Computed values

Task: estimate the AM05 result for Rh3BaGe2 in P6/mmm, #191.
Answer: unit cell volume (6 atoms) 107.1 Å³